{"formula": "Ba10Ge7O3", "sg": "P-6m2, #187", "xc": "r2SCAN meta-GGA", "Ge–Ge nearest-neighbor distance [Å]": 2.48, "minimum barium–oxygen bond distance d_min [Å]": 2.60, "minimum barium–germanium bond distance d_min [Å]": 3.39}
{"formula": "amorphous ZrO2–largely disordered AlSc interface, with 4.5 O/nm² at the interface", "xc": "r2SCAN meta-GGA", "remark": "a learned potential made the glass", "vacuum work function of the separated metal slab [eV]": 3.447}
{"formula": "IrTa2", "sg": "I4/mcm, #140", "xc": "PET-OMat-S (machine-learned potential)", "minimum optical phonon frequency ω_min at the Γ point (imaginary modes negative) [cm^-1]": 67.79}
{"formula": "CaCuSe3Y", "sg": "Cmcm, #63", "xc": "HSE06 with spin–orbit coupling", "thermoelectric power of the undoped crystal at 900 K [μV K⁻¹]": -203}